Compound  Space group  Functional  Shortest distance from Cu to another atom [Å]
CuAsSe4  C2/m, monoclinic  DFT (PBEsol)  2.495